DFT results

Ba2ZrNbO6 (space group Fm-3m)
functional: DFT (r2SCAN)
total EPC strength λ: 0.190
mean free path of electrons at 300 K: 13.70 nm